DyAu₃Al₇ [R3̄c, #167] by r²SCAN → DOS at EF with SOC 0.18 per eV per atom
Ta₂Ir [I4/mcm, #140] by PET-OMat-S (machine-learned potential) → atomic volume 17.7 Å3/atom
V2Ni4Pt3 [C2/m] by r²SCAN → product of resistivity and electron mean free path along the least favourable axis 20.5 ×10⁻¹⁶ Ω m²
amorphous ScTaO4 on 4H-SiC by r²SCAN (remark: a learned potential made the glass) → insulator mass density ρ 5.61 g/cc, insulator ε∞ 3.88
Nb₆Cr₅Mn [Immm, #71] by r²SCAN → total magnetic moment per atom 0.30 Bohr magnetons per atom
PtSeS [R3̄m, #166] by r2SCAN+rVV10 → EFG Vzz (Se) -8.54 ×10²¹ V/m², η of the EFG at Se 0.00, EFG Vzz (S) -6.08 ×10²¹ V/m², η of the EFG at S 0.00, S NQCC (absolute value) 10.2 MHz, maximum sulfur nuclear quadrupole resonance (NQR) frequency 5.10 MHz
LaGa₄Al [Cmcm, #63], (110) facet, film thickness 12.9 Å by r²SCAN → work function 3.32 eV
LuBiO₂ [R3̄m, #166], T = 600 K by r²SCAN → median phonon mean free path for heat conduction 6.6 nm, median velocity of the phonons responsible for heat conduction 2.3 km/s, median relaxation time of heat-carrying phonons 3.1 ps